First-principles data

crystal; symmetry; system; theory; result
Cu2ZnIn2S5; Cm, No. 8; nickel incorporated on the indium sublattice; r²SCAN, against HSE06's band edges; "acceptor ionisation energy (EA − EV) 0.45 eV; deepest defect level measured from the nearest band edge 0.45 eV; defect PL peak position 0.40 eV; classical capture barrier height in the configuration coordinate diagram 0.13 eV"
MgCdZn2S4; I-4, No. 82; lithium incorporated on the zinc sublattice; r²SCAN, against HSE06's band edges; "acceptor ionisation energy (EA − EV) 0.50 eV; deepest defect level measured from the nearest band edge 0.50 eV"